Simulation summary

DFT-r2SCAN gives intermetallic HfRh2Al5 (No. 139) a bulk modulus of 137 GPa. PET-MAD-S 1.6 (machine-learned potential) gives Mg4Ag3Ge (R-3m) a bulk modulus of 64 GPa.